Simulation summary

WC gives CuLa2Pd in Amm2 a mean density of states in a window of roughly ±0.2 eV centred on E_F of 1.015 states/eV per atom and an average v_F of 3.246 10⁵ m/s. DFT-PBEsol predicts that SrCoMgGa2 in P4/mmm has a mean density of states in a window of roughly ±0.2 eV centred on E_F of 0.745 states/eV per atom.